Calculated properties

orthorhombic Co<sub>3</sub>Pd<sub>5</sub> (space group Pmm2, #25) | r²SCAN (remark: another spin order may be lower) | magnetic moment per formula unit 7.56 μB
tetragonal Hf<sub>2</sub>NiRh<sub>5</sub> (space group P4/mmm, #123) | r²SCAN | total spin moment 0.00 μB/formula unit
orthorhombic BaAg<sub>2</sub>MoS<sub>4</sub> (space group I222, #23) | AM05 (remark: not the ground state) | magnetic moment per formula unit 1.89 μB
cubic Mn<sub>2</sub>CoPd (space group Fm-3m, #225) | r²SCAN | magnetic moment per formula unit 9.27 μB